Simulation summary

Crystal, Space group, Functional, Remark, Result
GaCr2V3, "P-3m1, #164", GGA-PBEsol, -, volume 12 Å³ per atom
Al2GaAg, "R-3m, #166", r²SCAN, "metallic, and in good metals electrons carry most of the heat", bulk-to-shear modulus ratio 2.73; speed of longitudinal sound waves 4.74 km s⁻¹; S-wave velocity VS 2.35 km s⁻¹; average sound velocity 2.64 km s⁻¹; θD 308 K; glass limit of κ_lat 0.81 W/(m K)